First-principles data

Formula	Space group	Case	Functional	Remark	Result
tetragonal MnRh$_{5}$Ga$_{4}$	P4/mmm	-	DFT (r2SCAN)	-	plasma frequency 4.12 eV; rms electron group velocity at E$_{F}$ 6.89 ×10⁵ m/s; ρ·λ 22.1 ×10⁻¹⁶ Ω m²; minimum unscreened plasma frequency 3.49 eV; maximum plasma frequency 4.40 eV; resistivity scaling figure of merit ρλ for the best axis 19.6 ×10⁻¹⁶ Ω m²
tetragonal La$_{2}$Pt$_{4}$GaAl$_{3}$	P$\bar{4}$m2	neutral hydrogen in an interstitial position (H$_{i}$), 40-atom cell, from the pure elements	hybrid DFT (HSE06)	doubtful: it includes the strain energy of another functional's geometry	E$_{form}$ -0.04 eV
monoclinic Pd$_{8}$ZnSi$_{2}$	C2/m	-	DFT (r2SCAN)	-	N_4d(E$_{F}$) of Pd in states/(eV·Pd atom) 0.26; N_3d(E$_{F}$) of Zn in states/(eV·Zn atom) 0.008; N_3p(E$_{F}$) of Si in states/(eV·Si atom) 0.38
KSbI4	C2/m	-0.75% biaxial strain in the (100) plane	HSE06+D3	-	calculated min. direct gap 2.285 eV; energy difference ΔE with respect to the unstrained lattice 0.228 meV/atom; average of the two in-plane principal stresses (tension taken as positive) -0.170 GPa